Calculated properties

monoclinic NiPt3Si4 (space group Pm, No. 6) / r²SCAN / ρph(300 K) along the best-conducting direction (r2SCAN) 18.49 μΩ-cm